First-principles data

crystal	space group	functional	remark	result
TiRu3B2	No. 59	r2SCAN meta-GGA	-	net magnetic moment 0.00 μB per formula unit
La3NpO6Cl3	P63/m	r2SCAN meta-GGA	-	total magnetic moment per formula unit 0.00 μB
MnZn5	No. 65	r2SCAN meta-GGA	-	total magnetic moment 0.00 μB per formula unit
KPuMo2O8	No. 164	r²SCAN+U	-	total spin moment 5.00 μB per formula unit
Li3Mg2CdBi3	Imm2	r²SCAN+rVV10	-	magnetic moment 0.00 μB per formula unit
MnTaO4	No. 2	r²SCANh	-	total magnetic moment 0.00 μB per formula unit
Fe4NiGa2	C2/m	DFT (PBEsol)	another spin order may be lower	total magnetic moment 8.27 μB per formula unit
L12 Fe3Pt	-	WC	-	net moment per formula unit 7.96 μB